When ordered CdTe0.25Se0.75 (No. 215) (carriers: electrons) is calculated with PBEsol, with the gap widened to HSE06's, the ε∞ (scissor-corrected to the HSE06 gap) is 6.4 and the static permittivity εs (HSE06-corrected band gap) is 9.8.
When InSb3S3Te3 (No. 6) is calculated with GW (G₀W₀@r2SCAN), the calculated Eg (direct) is 0.931 eV.